First-principles data

Q: What does PET-MAD-S 1.6 (machine-learned potential) give for Zr<sub>2</sub>Ge<sub>2</sub>PCl (#99)?
A: The cell volume V is 110.1 Å³, the number of atoms in the cell is 6 and the volume per atom is 18.36 Å³.

Task: estimate the r²SCAN result for ULuO<sub>4</sub> (#141).
Answer: cell volume V (24 atoms) 295.9 Å³

Q: What does MACE-MPA-0 (machine-learned potential) give for NiPd<sub>2</sub>IrSi<sub>4</sub> (#6)?
A: The cell volume V is 112.5 Å³, the number of formula units Z is 1 and the volume per atom is 14.06 Å³.

Q: What does MACE-MPA-0 (machine-learned potential) give for AlGa<sub>2</sub>Ir<sub>3</sub> (#123)?
A: The cell volume V is 84.10 Å³ and the number of atoms in the cell is 6.

Task: estimate the PBE+U result for Al<sub>2</sub>V<sub>2</sub>CaO<sub>7</sub> (#15).
Answer: cell volume V (Z = 4) 670.6 Å³

Q: What does r²SCAN give for La<sub>5</sub>NS<sub>4</sub> (#139)?
A: The cell volume V (20 atoms) is 486.5 Å³.

Q: What does r²SCAN+rVV10 give for Au<sub>2</sub>Cs (#51)?
A: The cell volume V is 404.3 Å³ and the number of atoms in the cell is 12.

Task: estimate the WC result for Zn<sub>2</sub>LaSrSi<sub>2</sub> (#164).
Answer: cell volume V (6 atoms) 134.9 Å³

Q: What does SevenNet-0 (machine-learned potential) give for Zr<sub>3</sub>HfO<sub>8</sub> (#121)?
A: The cell volume V is 279.2 Å³, the number of formula units Z is 2 and the volume per atom is 11.63 Å³.

Q: What does r²SCAN give for neptunium dodecaboride (#225)?
A: The cell volume V (Z = 4) is 419.9 Å³.

Task: estimate the MACE-MPA-0 (machine-learned potential) result for In<sub>4</sub>SiO<sub>8</sub> (#12).
Answer: cell volume V (Z = 2) 354.8 Å³

Q: What does SevenNet-l3i5+D3(BJ) (machine-learned potential) give for BeCd<sub>3</sub>Se<sub>2</sub>Te<sub>2</sub> (#156)?
A: The cell volume V (8 atoms) is 227.4 Å³.

Task: estimate the PBEsol result for gold(I) sulfide (#224).
Answer: cell volume V (6 atoms) 143.4 Å³ and volume per atom 23.90 Å³

Task: estimate the MACE-MPA-0 (machine-learned potential) result for epsilon-iron monosilicide (#198).
Answer: cell volume V 85.97 Å³, number of atoms in the cell 8 and volume per atom 10.75 Å³

Q: What does Stillinger-Weber (force field) give for ordered CdS<sub>0.8</sub>Se<sub>0.2</sub> (#119)?
A: The cell volume V is 507.7 Å³, the number of atoms in the cell is 20 and the volume per atom is 25.39 Å³.

Q: What does SevenNet-0 (machine-learned potential) give for Sn<sub>3</sub>Cu<sub>7</sub>Pd<sub>2</sub> (#156)?
A: The cell volume V (12 atoms) is 179.5 Å³ and the volume per atom is 14.96 Å³.